Computed values

According to PBE+D3(BJ), InN has a unit cell volume (4 atoms) of 63.84 Å³.
At the r2SCAN level, C14 Laves phase NbFe<sub>2</sub> shows a unit cell volume of 164.6 Å³ and a number of formula units Z of 4.
According to r²SCANh, NaAg<sub>7</sub>Hf<sub>4</sub>(PO<sub>4</sub>)<sub>8</sub> [P1] has a unit cell volume (Z = 1) of 736.8 Å³.
At the HSE06 level, LiAgAlGaS4 [I-4] shows a unit cell volume of 332.4 Å³ and a number of atoms in the cell of 16.
At the PET-OMat-S (machine-learned potential) level, W<sub>3</sub>NbC<sub>2</sub>Si<sub>2</sub> [P3m1] shows a unit cell volume of 105.9 Å³, a number of atoms in the cell of 8 and a volume per atom of 13.24 Å³.
According to PBEsol, NbCo<sub>2</sub>Si<sub>2</sub> [I4/mmm] has a unit cell volume (Z = 2) of 124.8 Å³.
According to PBE, K<sub>2</sub>ClI [R-3m] has a unit cell volume (hexagonal axes) of 468.0 Å³, a number of formula units Z of 3 and a volume per atom of 39.00 Å³.
At the r2SCAN level, LaRuFeSi2 [I-4m2] shows a unit cell volume of 171.2 Å³, a number of atoms in the cell of 10 and a volume per atom of 17.12 Å³.
According to PBEsol, Ta<sub>2</sub>Ru [P-3m1] has a unit cell volume (6 atoms) of 96.25 Å³.
At the r2SCAN level, RbNaPbTiO<sub>4</sub> [R3] shows a unit cell volume (hexagonal axes) of 452.2 Å³ and a number of formula units Z of 3.
According to MACE-MPA-0 (machine-learned potential), BaPbTi2O6 [P4mm] has a unit cell volume of 133.6 Å³ and a number of formula units Z of 1.
According to LDA, CdInGaSe2Te2 [C2] has a unit cell volume (14 atoms) of 404.2 Å³.